Computed values

CaCuScTeS₂ (Cmcm) | hybrid DFT (HSE06) | computed Eg: 0.84 eV
Bi₄O₄I₃Cl (Amm2) | r²SCAN shifted to the HSE06 gap+SOC | computed optical absorption onset relative to Eg: 0.29 eV | photon energy at which the direct absorption coefficient reaches 10 μm⁻¹: 2.82 eV | optical absorption coefficient for vertical transitions at a wavelength of 589 nm: 0.51 per μm | ideal solar conversion efficiency of a 0.5 micron thick PV cell without phonon-assisted absorption: 17.1 %
Tl₂HgSiS₄ (I-42m) | r²SCAN+rVV10 shifted to the HSE06 gap | ordinary-ray index of refraction at a wavelength of 589 nm: 3.01 | n (E ∥ c, λ = 589 nm): 3.22
In₃GaSbAs₃ (P3m1) | DFT-PBEsol | lowest zone-center optical phonon frequency (negative if imaginary): 28.18 cm-1